DFT results

Within DFT-r2SCAN, Zr6ZnSn2 [P-62m] is found to have a unscreened plasma energy of free electrons of 2.88 eV, a least unscreened plasma energy over polarisations of 1.94 eV, a lowest plasmon of 15.93 eV, a plasmonic quality −ε1/ε2 at 633 nm of 0.09, a sunlight absorbed by an opaque piece of 47 % and a daylight through a 10 nm film of 28 %.

Hf3GeC [#63] was studied in DFT-r2SCAN, where its unscreened plasma energy of free electrons equals 4.10 eV, its least unscreened plasma energy over polarisations equals 3.26 eV, its lowest plasmon equals 19.11 eV, its sunlight absorbed by an opaque piece equals 50 %, its daylight through a 10 nm film equals 32 % and its width of hyperbolic range equals 0.00 eV.

Within DFT-r2SCAN, Ta4BAs [#124] is found to have a unscreened plasma energy of free electrons of 3.71 eV, a least unscreened plasma energy over polarisations of 3.44 eV, a lowest plasmon of 21.99 eV, a sunlight absorbed by an opaque piece of 42 %, a daylight through a 10 nm film of 19 % and a width of hyperbolic range of 0.00 eV.

Within DFT-r2SCAN, Sc2Ru3Al [Cmmm] is found to have a unscreened plasma energy of free electrons of 5.58 eV, a least unscreened plasma energy over polarisations of 5.11 eV, a lowest plasmon of 14.90 eV, a plasmonic quality −ε1/ε2 at 633 nm of 0.03, a sunlight absorbed by an opaque piece of 40 % and a daylight through a 10 nm film of 43 %.